DFT results

Sc4HfAu5 (space group P4/mmm) was studied in r2SCAN meta-GGA, where its Hf magnetic moment equals 0.30 μ_B. Within r2SCAN+rVV10 with dielectric-dependent hybrid r2SCAN band edges, F-43m BeTe(100) on I-42d MgGeP2(001), fit 2 (remark: not checked against measurements) is found to have a band offset VBM(BeTe) − VBM(MgGeP₂) of 0.65 eV and a band offset CBM(BeTe) − CBM(MgGeP₂) of 1.11 eV.